DFT results

HSE06, as a correction to r2SCAN+U+rVV10 gives the (100) surface of Ni2GeO4 in Fd-3m (remark: about 0.9 eV less on a face of like energy) a surface ionisation energy by HSE06 of 8.23 eV and a surface electron affinity by HSE06 at the most stable face of 4.30 eV.
HSE06, as a correction to r2SCAN+rVV10 gives a (0001) slab of K₂PbBe₂F₈ in R3̄m (remark: the crystal distorts in a learned potential) a surface ionisation energy by HSE06 of 6.75 eV and a surface electron affinity by HSE06 of -0.36 eV.